crystal & space group & functional & remark & result \\
\hline
AuSb4Tb2 & P-4m2 & r2SCAN+rVV10 & - & unit cell volume (Z = 1) 183.0 Å³ \\
Au4Ga2La5Y & I4mm & DFT (PBEsol) & - & unit cell volume 601.2 Å³; number of atoms in the cell 24; volume per atom 25.05 Å³ \\
Co5Cu4 & I4/mmm & DFT (r2SCAN) & - & unit cell volume (18 atoms) 201.4 Å³; volume per atom 11.19 Å³ \\
CsNiSn3O8 & Cm & PBE+U & - & unit cell volume (26 atoms) 365.3 Å³ \\
MgZr3 & Pmm2 & DFT (r2SCAN) & - & unit cell volume (Z = 1) 91.77 Å³ \\
BiIn4P3 & I-42m & SOGGA11 & - & unit cell volume (Z = 2) 463.1 Å³; volume per atom 28.94 Å³ \\
Al3Pt & R-3m & DFT (PBEsol) & - & unit cell volume (hexagonal axes, Z = 3) 187.0 Å³ \\
Cs2PdBi2 & Cmcm & hybrid DFT (HSE06) & - & unit cell volume 847.5 Å³; number of formula units Z 4; volume per atom 42.38 Å³ \\
AsTeZr & Immm & r2SCAN+D4 & - & unit cell volume 286.2 Å³; number of atoms in the cell 12 \\
AsOS2Sb & Cmc21 & BEEF-vdW & doubtful: it relaxed to a cell whose proportions differ from the given one's by over 8% & unit cell volume (Z = 4) 472.1 Å³; volume per atom 23.61 Å³ \\
Co5Nb4Ni3 & Pm & DFT (PBEsol) & - & unit cell volume 147.4 Å³; number of atoms in the cell 12 \\
As3Ge2PZn2 & C2 & DFT (r2SCAN) & - & unit cell volume 349.3 Å³; number of formula units Z 2 \\
Sc2Co3Si & P63/mmc & DFT (r2SCAN) & - & unit cell volume 166.1 Å³; number of atoms in the cell 12; volume per atom 13.84 Å³ \\
K3LuNb2O8 & P-3m1 & r2SCAN+D3(BJ)-ATM & - & unit cell volume 236.3 Å³; number of atoms in the cell 14 \\
Pd2Zn7Zr3 & R-3m & DFT (r2SCAN) & - & unit cell volume (hexagonal axes) 582.8 Å³; number of formula units Z 3; volume per atom 16.19 Å³ \\
Ba4SrAl9 & R3m & DFT (PBE) & - & unit cell volume (hexagonal axes, 42 atoms) 1155 Å³; volume per atom 27.50 Å³ \\